DFT results

Sr₅Ga₂N₄ in Cmce (600 K) was studied in r2SCAN, where its lattice thermal conductivity (a) equals 1.5 W/(m K), its lattice thermal conductivity (b) equals 1.5 W/(m K) and its lattice thermal conductivity (c) equals 0.97 W/(m K).
Within r2SCAN+U+rVV10, MnSn₂(BO₃)₂ in C2/m (300 K) is found to have a frequency below which heat is carried (50%) of 43 cm-1 and a frequency below which heat is carried (90%) of 166 cm-1.
Au3Sn4 in C2/m was studied in SevenNet-l3i5 (machine-learned potential), where its shear modulus (Hill average) equals 6.96 GPa, its Young's modulus (Hill average) equals 20.14 GPa, its Poisson's ratio (Hill average) equals 0.448, its longitudinal speed of sound in a polycrystal equals 2.686 km/s, its transverse speed of sound in a polycrystal equals 0.827 km/s and its elastic Debye temperature equals 96.11 K.
Within r2SCAN + spin-orbit coupling, n-type carriers in PbFCl-type yttrium fluorosulfide is found to have a Seebeck coefficient at 900 K (doping 1e+18 per cm³) of -536 μV/K, a Seebeck coefficient at 900 K (doping 1e+19 per cm³) of -339 μV/K and a Seebeck coefficient at 900 K (doping 1e+20 per cm³) of -156 μV/K.
LaFe₂Al₃ in Cmcm was studied in r2SCAN, where its plasma frequency equals 1.70 eV, its rms Fermi velocity equals 1.79 ×10⁵ m/s, its resistivity times mean free path equals 33.7 ×10⁻¹⁶ Ω m², its lowest plasma frequency equals 1.57 eV, its highest plasma frequency equals 1.92 eV and its resistivity times mean free path along best axis equals 25.3 ×10⁻¹⁶ Ω m².
Ca2Al3 in Fdd2 was studied in HSE06, where its density of states within about 0.2 eV of the Fermi level equals 0.370 states/eV per atom.
TiFeAl2 in F-43m was studied in r2SCAN, where its bulk modulus equals 110 GPa.
C4H8Cl3MnN in Cmc21 was studied in r2SCAN+rVV10, where its calculated band gap equals 3.54 eV.
HoTl(100) deposited on Pb₂ZrTiO₆(110) [perovskite (100)] was studied in r2SCAN+rVV10, where its shortest distance across equals 2.13 Å and its interface dipole equals 0.36 eV.
Mn₂Al in I4/mmm was studied in PBEsol+DMFT at 600 K with a fixed double counting, where its magnetic ions' share of the states at the poorer edge of the gap by DMFT, taken as 0 if there is no gap or a wide band sets it equals 0.00 %.
Within r2SCAN+rVV10, monoclinic germanium arsenide is found to have a bulk modulus of 34 GPa.
Within r2SCAN, Ni5InSn2 in Cmmm is found to have a volume of 14.0 Å³/atom.